Simulation summary

ScBiAs2O8 (Pnc2) | HISS | unit-cell volume (24 atoms): 281.4 Å³